{"compound": "MgSnSb₂", "space_group": "I4₁/amd, #141", "method": "r2SCAN+rVV10", "volume of the unit cell [Å³]": 433.9, "number of formula units Z": 4}
{"compound": "Cd₁₀SSeTe₈", "space_group": "C2/m, #12", "method": "PET-OMat-S (machine-learned potential)", "unit-cell volume (40 atoms) [Å³]": 1111}
{"compound": "Au₂AgZn", "space_group": "P4/mmm, #123", "method": "AM05", "unit-cell volume [Å³]": 64.02, "number of formula units Z": 1}
{"compound": "AsS", "space_group": "C2/m, #12", "method": "HSE06+D3(BJ)", "unit cell volume [Å³]": 179.8, "number of formula units Z": 4}
{"compound": "YInOSe₂", "space_group": "P4/nmm, #129", "method": "r²SCAN", "volume of the conventional unit cell (10 atoms) [Å³]": 212.5}
{"compound": "CuVSe₂", "space_group": "I4̄2d, #122", "method": "r²SCAN", "unit cell volume (16 atoms) [Å³]": 351.2}
{"compound": "InC₂", "space_group": "P2₁/m, #11", "method": "r2SCAN+rVV10", "unit cell volume (Z = 24) [Å³]": 1053}
{"compound": "AlB3As4", "space_group": "P-43m", "method": "GGA-PBEsol", "unit cell volume (Z = 1) [Å³]": 127.2}
{"compound": "ordered AlP₀.₆As₀.₄", "space_group": "Imm2, #44", "method": "r²SCAN", "unit cell volume [Å³]": 428.9, "number of atoms in the cell": 20}
{"compound": "GdFeO3-type LaTiO₃", "method": "GGA-PBEsol", "cell volume V (Z = 4) [Å³]": 241.1}
{"compound": "ordered SnSe₀.₇₅Te₀.₂₅", "space_group": "R3̄m, #166", "method": "GGA-PBEsol", "unit cell volume (hexagonal axes) [Å³]": 658.5, "number of atoms in the cell": 24}
{"compound": "Sc2ZnSbI", "space_group": "R-3m", "method": "r²SCAN", "volume of the unit cell (hexagonal axes) [Å³]": 790.2, "number of atoms in the cell": 30}
{"compound": "AgPuF₆", "space_group": "P3̄1c, #163", "method": "r2SCAN+U", "unit cell volume [Å³]": 292.2, "number of atoms in the cell": 16}
{"compound": "half-Heusler MgAuSn", "space_group": "F-43m", "method": "r²SCAN", "unit-cell volume (12 atoms) [Å³]": 267.0}
{"compound": "YbAgBi", "space_group": "P63mc", "method": "r²SCAN", "volume of the unit cell [Å³]": 156.4, "number of formula units Z": 2, "volume per atom [Å³]": 26.06}
{"compound": "LiScBr₄", "space_group": "P2/m, #10", "method": "rVV10", "unit-cell volume (Z = 1) [Å³]": 161.8}
{"compound": "Tm₃Fe₃Bi₄", "space_group": "Fdd2, #43", "method": "GGA-PBE", "cell volume V (Z = 8) [Å³]": 1886, "volume per atom [Å³]": 23.57}
{"compound": "2H-SiC", "method": "optB88-vdW", "unit cell volume (4 atoms) [Å³]": 42.98, "volume per atom [Å³]": 10.75}
{"compound": "double perovskite Ba₂CaWO₆", "space_group": "Fm3̄m, #225", "method": "r²SCAN", "conventional cell volume [Å³]": 597.4, "number of atoms in the cell": 40}
{"compound": "ordered Sr₀.₅Ca₀.₅F₂", "space_group": "P4/mmm, #123", "method": "DFT-LDA", "unit-cell volume (6 atoms) [Å³]": 83.69}
{"compound": "Mg₃Ni₄ScTi₈O₂₄", "space_group": "R3, #146", "method": "r²SCAN", "cell volume V (hexagonal axes, Z = 3) [Å³]": 1228}
{"compound": "TaMoCo₆", "space_group": "I4mm, #107", "method": "GAM", "volume of the unit cell [Å³]": 187.8, "number of formula units Z": 2, "volume per atom [Å³]": 11.74}
{"compound": "Cu₃Cl₄", "space_group": "I4̄2m, #121", "method": "r2SCAN+rVV10", "unit cell volume [Å³]": 284.1, "number of formula units Z": 2}
{"compound": "BeCu₂GeTe₃Se", "space_group": "P1, #1", "method": "r²SCAN", "unit cell volume [Å³]": 193.7, "number of atoms in the cell": 8}